{"compound": "YNbO3", "space_group": "I4/mmm", "method": "DFT (r2SCAN)", "cell volume V [Å³]": 243.2, "number of formula units Z": 4, "volume per atom [Å³]": 12.16}
{"compound": "FeCo", "space_group": "Cmmm, orthorhombic", "method": "DFT (PBE)", "volume of the conventional unit cell (Z = 2) [Å³]": 45.98}
{"compound": "AlGaCo2Mn2Ti2", "space_group": "P-4m2, tetragonal", "method": "DFT (LDA)", "cell volume [Å³]": 93.73, "number of formula units Z": 1, "volume per atom [Å³]": 11.72}
{"compound": "BaSiN2", "space_group": "Cmce, orthorhombic", "method": "PET-MAD-S 1.6 (machine-learned potential)", "volume of the unit cell (32 atoms) [Å³]": 487.4}
{"compound": "Ca4Zn2N2BiSb", "space_group": "I4/mmm", "method": "TM", "unit cell volume (20 atoms) [Å³]": 401.2, "volume per atom [Å³]": 20.06}
{"compound": "HgCu2SiSeSTe2", "space_group": "Cm, monoclinic", "method": "DFT (PBEsol)", "unit cell volume (Z = 2) [Å³]": 381.4, "volume per atom [Å³]": 23.84}
{"compound": "SnPb4Se5", "space_group": "R-3m, rhombohedral", "method": "DFT (PBEsol)", "cell volume (hexagonal axes) [Å³]": 839.6, "number of atoms in the cell": 30}
{"compound": "wurtzite aluminum nitride", "method": "AM05", "unit cell volume (Z = 2) [Å³]": 41.99}
{"compound": "Al2NP", "space_group": "P3m1, trigonal", "method": "DFT (LDA)", "conventional cell volume [Å³]": 58.33, "number of formula units Z": 1}
{"compound": "Ti2Mn2CoCdO8", "space_group": "Imm2, orthorhombic", "method": "r2SCAN+U", "volume of the conventional unit cell (28 atoms) [Å³]": 331.8, "volume per atom [Å³]": 11.85}
{"compound": "Mg3CuO4", "space_group": "I4/mcm, tetragonal", "method": "r2SCAN+U", "volume of the unit cell [Å³]": 299.2, "number of atoms in the cell": 32}
{"compound": "Ti2MnRu", "space_group": "P4/mmm", "method": "DFT (LDA)", "conventional cell volume (4 atoms) [Å³]": 52.23}
{"compound": "CuSr2O2Br", "space_group": "R-3m, rhombohedral", "method": "DFT (r2SCAN)", "unit cell volume (hexagonal axes, Z = 3) [Å³]": 400.9}
{"compound": "Ta4AgLuO12", "space_group": "P-1, triclinic", "method": "PET-MAD-S 1.6 (machine-learned potential)", "unit-cell volume (18 atoms) [Å³]": 243.3}
{"compound": "Ca2N2S", "space_group": "C2/c, monoclinic", "method": "DFT (PBEsol)", "unit cell volume [Å³]": 336.7, "number of formula units Z": 4}
{"compound": "GeSi2O6", "space_group": "C222, orthorhombic", "method": "PBEsol+U", "conventional cell volume (Z = 2) [Å³]": 262.1}
{"compound": "ZrLa2CaO6", "space_group": "R-3, rhombohedral", "method": "DFT (r2SCAN)", "unit cell volume (hexagonal axes) [Å³]": 446.2, "number of atoms in the cell": 30, "volume per atom [Å³]": 14.87}
{"compound": "Hf2WSiO8", "space_group": "Pm, monoclinic", "method": "DFT (PBEsol)", "volume of the unit cell (12 atoms) [Å³]": 131.2}
{"compound": "SnRuW", "space_group": "F-43m, cubic", "method": "r2SCAN+rVV10", "unit cell volume (Z = 4) [Å³]": 223.4, "volume per atom [Å³]": 18.62}
{"compound": "BaSc2Sn2O", "space_group": "P4/mmm", "method": "DFT (r2SCAN)", "unit cell volume [Å³]": 141.9, "number of atoms in the cell": 6}
{"compound": "Al8Se7S", "space_group": "Cm, monoclinic", "method": "PBE+D3(BJ)", "volume of the unit cell [Å³]": 772.3, "number of formula units Z": 2}
{"compound": "ordered Hf3.5Zr0.5FeNiAs2", "space_group": "Cm, monoclinic", "method": "PET-OMat-S (machine-learned potential)", "volume of the unit cell [Å³]": 556.6, "number of atoms in the cell": 32}
{"compound": "titanium nitride (TiN)", "space_group": "P6_3/mmc, hexagonal", "method": "DFT (PBE)", "unit cell volume (4 atoms) [Å³]": 38.31, "volume per atom [Å³]": 9.576}
{"compound": "Nb3HfSi4", "space_group": "Pmm2, orthorhombic", "method": "DFT (PBE)", "cell volume (Z = 1) [Å³]": 131.1, "volume per atom [Å³]": 16.38}
{"compound": "tetragonal tungsten bronze W5K3O15", "method": "DFT (r2SCAN)", "conventional cell volume [Å³]": 587.0, "number of formula units Z": 2}
{"compound": "A15 Nb3Os", "space_group": "Pm-3n", "method": "DFT (PBEsol)", "unit cell volume (Z = 2) [Å³]": 133.2}
{"compound": "YGa2", "space_group": "P6/mmm", "method": "DFT (r2SCAN)", "volume of the unit cell (3 atoms) [Å³]": 62.48}
{"compound": "ordered ZnSe0.75S0.25", "space_group": "P-43m, cubic", "method": "Stillinger-Weber (force field)", "volume of the unit cell (8 atoms) [Å³]": 176.7}
{"compound": "SnSc4N3", "space_group": "P3m1, trigonal", "method": "DFT (r2SCAN)", "cell volume [Å³]": 112.7, "number of formula units Z": 1}
{"compound": "CoRhGa2", "space_group": "P4/mmm", "method": "DFT (r2SCAN)", "volume of the conventional unit cell [Å³]": 101.0, "number of atoms in the cell": 8}
{"compound": "Zn2Pd3Fe", "space_group": "P4/mmm, tetragonal", "method": "DFT (r2SCAN)", "volume of the conventional unit cell [Å³]": 83.28, "number of atoms in the cell": 6, "volume per atom [Å³]": 13.88}
{"compound": "Co2FeSc", "space_group": "R-3m, rhombohedral", "method": "DFT (r2SCAN)", "volume of the conventional unit cell (hexagonal axes, Z = 9) [Å³]": 489.2, "volume per atom [Å³]": 13.59}